First-principles data

crystal, space group, case, theory, remark, result
titanium cadmium carbide (Ti3CdC), No. 221, on the lattice of Ti3AlC, DFT-PBEsol, -, mean nearest-neighbour distance 2.242 Å; mean Cd-site bond distance (CN = 12) 2.928 Å
Na2SrTa2O7, I4/mmm, -, DFT (r2SCAN), -, E_form -3.0 eV per atom
o-hafnium oxide, No. 29, "(100) face, 10.4 Å film", PW91, doubtful: it includes the strain energy of another functional's geometry, surface energy per unit area 1.2 J m-2
zirconium indium hydride (Zr3InH), No. 221, -, linear response in PBEsol, -, EPC constant λ 0.60
scandium molybdenum boride (ScMo2B4), No. 71, -, isotropic Eliashberg theory in r2SCAN, -, "Tc (iso. Eliashberg, r2SCAN) 0.7 K"
potassium cobalt oxide (KCo4O8), No. 2, -, DFT (r2SCAN), the magnetic order is undecided, net magnetization 0.0 μ_B/atom
radium iron oxide (RaFeO3), No. 15, -, r2SCAN+U, -, ρ 7.32 g cm⁻³
tin platinum selenide (SnPtSe4), No. 12, "sheet, 1 layer", hybrid DFT (HSE06), -, VBM depth below vacuum 6.1 eV
intermetallic MgRh2Be4, No. 139, -, DFT-PBE, -, net magnetization 0.0 μ_B/atom
Pu, I4/mmm, -, DFT-PBE, -, maximum local magnetic moment 4.65 Bohr magnetons; saturation magnetic polarisation Js 0.00 T; absolute spin polarisation at the Fermi level 0.0 %; energy advantage of parallel spin alignment over the best alternative arrangement -196.7 meV per magnetic atom
calcium molybdenum boride (CaMo2B6), No. 191, -, DFT-PBE, -, ρ 5.67 g cm⁻³; E_hull (compound itself excluded from the hull) 104 meV per atom; E_coh 6.12 eV per atom; density of states at the Fermi energy 0.36 per eV per atom
NaPb2Br5, C2/c, -, DFT (r2SCAN), -, optical dielectric constant 4.93